SrMg₂Zn₃ (space group Cmmm)
functional: r²SCAN
volume of the unit cell (Z = 2): 258.0 Å³
volume per atom: 21.50 Å³

Y₃O₄At (space group P4/mmm)
functional: PET-MAD-S 1.6 (machine-learned potential)
conventional cell volume: 146.8 Å³
number of formula units Z: 1

CaCrTi(PO₄)₃ (space group R3c)
functional: r²SCAN+U
volume of the unit cell (hexagonal axes): 1368 Å³
number of formula units Z: 6

LiMgGa4 (space group P-6m2)
functional: r²SCAN
unit cell volume: 106.3 Å³
number of atoms in the cell: 6